- BaPdSn (space group P21/c): r²SCAN energy above hull 0.0 meV/atom, cohesive energy 3.96 eV/atom, states at Fermi level 0.22 per eV per atom, unenhanced Sommerfeld coefficient 1.59 mJ/(mol K²), density 6.86 g/cm³, formation energy with spin-orbit coupling -0.829 eV/atom